DFT results

According to an optimally tuned hybrid (PBE-based, with a spin-orbit correction), PbZrO4 (space group P2/c) has a calculated E_g^dir − E_g (optimally tuned hybrid) of 0.16 eV. According to DFT (r2SCAN), SrRh3Ge2 (space group P6/mmm) has a K_0 of 145 GPa. At the DFT (r2SCAN) level, Ca2Nb2O7 (space group Cmc21) shows a lowest ω_opt(Γ) (< 0 if imaginary) of 55.76 1/cm. According to DFT (r2SCAN), K2CaAs2O7 (space group P21/c) has a hull distance of 0.0 meV atom⁻¹, an atomisation energy per atom of 4.52 eV atom⁻¹ and a crystallographic density D_x of 3.34 g/cm^3.